{"compound": "BNbO4", "space_group": "F-43m", "method": "HISS+SOC", "calculated minimum direct band gap [eV]": 7.167}
{"compound": "Sn2PtSe6", "space_group": "R-3", "method": "HSE06+D3(BJ)", "calculated minimum direct band gap [eV]": 1.826, "reciprocal of the direction-averaged inverse hole effective mass [m₀]": 0.301}